Computed values

Co2InMg2 (P4/mbm) | r2SCAN+SOC | orbital magnetic moment of cobalt with spins along c 0.074 Bohr magnetons | local orbital moment on Co for spin quantisation along the a axis 0.070 Bohr magnetons
Mn3CoRh2As3 (Amm2) | r2SCAN+SOC | Co orbital moment for magnetization along the b axis 0.041 Bohr magnetons | Rh orbital moment for magnetization along the b axis 0.007 Bohr magnetons
Co5Hf4Sc (P4/mmm) | r2SCAN+SOC | local orbital moment on Sc for spin quantisation along the a axis -0.006 Bohr magnetons
FeV3 (Fm-3m) | r2SCAN+SOC | local orbital moment on Fe for spin quantisation along the a axis 0.027 Bohr magnetons
Co3IrNb2 (P6_3/mmc) | r2SCAN+SOC | orbital magnetic moment of cobalt with spins along c 0.080 Bohr magnetons | Co orbital moment for magnetization along the b axis 0.101 Bohr magnetons
Fe3Nb2Zn (P6_3/mmc) | r2SCAN+SOC | orbital magnetic moment of niobium with spins along c -0.009 Bohr magnetons | local orbital moment on Nb for spin quantisation along the a axis -0.007 Bohr magnetons
Ni2PtZn (P4/mmm) | r2SCAN+SOC | orbital magnetic moment of platinum with spins along c 0.042 Bohr magnetons
MnTaWO6 (P42nm) | r2SCAN+SOC | orbital magnetic moment of manganese with spins along c -0.008 Bohr magnetons | orbital magnetic moment of tantalum with spins along c 0.000 Bohr magnetons | orbital magnetic moment of tungsten with spins along c -0.152 Bohr magnetons | local orbital moment on Mn for spin quantisation along the a axis 0.000 Bohr magnetons | local orbital moment on Ta for spin quantisation along the a axis -0.013 Bohr magnetons | local orbital moment on W for spin quantisation along the a axis -0.132 Bohr magnetons
AsO6RhSr (P312) | r2SCAN+SOC | orbital magnetic moment of oxygen with spins along c 0.005 Bohr magnetons | Rh orbital magnetic moment (spin quantization axis along [1 −1 0]) 0.070 Bohr magnetons
CoMoNb6 (I4/mmm) | r2SCAN+SOC | orbital magnetic moment of molybdenum with spins along c -0.002 Bohr magnetons | orbital magnetic moment of cobalt with spins along c 0.065 Bohr magnetons | local orbital moment on Mo for spin quantisation along the a axis -0.002 Bohr magnetons | local orbital moment on Co for spin quantisation along the a axis 0.066 Bohr magnetons
CoIr5Ga6 (Cmmm) | r2SCAN+SOC | orbital magnetic moment of cobalt with spins along c 0.027 Bohr magnetons
GeIrMnRu (F-43m) | r2SCAN+SOC | Ru orbital magnetic moment (spin quantization axis along [1 −1 1]) -0.020 Bohr magnetons
La3Co2Ni7 (R-3m) | r2SCAN+SOC | orbital magnetic moment of cobalt with spins along c 0.126 Bohr magnetons | local orbital moment on Co for spin quantisation along the a axis 0.075 Bohr magnetons
Mg4NiPt5 (P4/mmm) | r2SCAN+SOC | local orbital moment on Ni for spin quantisation along the a axis 0.068 Bohr magnetons
Cu3Ni3Se8 (R-3m) | r2SCAN+SOC | orbital magnetic moment of nickel with spins along c 0.030 Bohr magnetons | local orbital moment on Ni for spin quantisation along the a axis 0.031 Bohr magnetons
CuMnNiPt (F-43m) | r2SCAN+SOC | local orbital moment on Mn for spin quantisation along the a axis 0.015 Bohr magnetons | local orbital moment on Ni for spin quantisation along the a axis 0.024 Bohr magnetons | local orbital moment on Pt for spin quantisation along the a axis 0.027 Bohr magnetons | local orbital moment on Cu for spin quantisation along the a axis 0.006 Bohr magnetons
FeScZr2 (Immm) | r2SCAN+SOC | orbital magnetic moment of scandium with spins along c -0.003 Bohr magnetons | Sc orbital moment for magnetization along the b axis -0.003 Bohr magnetons | Fe orbital moment for magnetization along the b axis 0.020 Bohr magnetons
GeNiV2 (P4/mmm) | r2SCAN+SOC | orbital magnetic moment of vanadium with spins along c -0.013 Bohr magnetons | local orbital moment on V for spin quantisation along the a axis -0.009 Bohr magnetons
Fe3Ni12Ti (P4/mmm) | r2SCAN+SOC | orbital magnetic moment of titanium with spins along c -0.004 Bohr magnetons | local orbital moment on Ti for spin quantisation along the a axis -0.005 Bohr magnetons
Ir4Ni (R-3m) | r2SCAN+SOC | orbital magnetic moment of nickel with spins along c 0.058 Bohr magnetons
FeGa5Hf (P4/mmm) | r2SCAN+SOC | orbital magnetic moment of iron with spins along c 0.057 Bohr magnetons | local orbital moment on Fe for spin quantisation along the a axis 0.075 Bohr magnetons
CrFeV2 (P4/mmm) | r2SCAN+SOC | orbital magnetic moment of vanadium with spins along c -0.022 Bohr magnetons | local orbital moment on V for spin quantisation along the a axis -0.022 Bohr magnetons
FeMg3Y4 (P4/mmm) | r2SCAN+SOC | orbital magnetic moment of iron with spins along c 0.056 Bohr magnetons | local orbital moment on Fe for spin quantisation along the a axis 0.059 Bohr magnetons
C2Ga2Mn3Ti (P3m1) | r2SCAN+SOC | orbital magnetic moment of titanium with spins along c -0.004 Bohr magnetons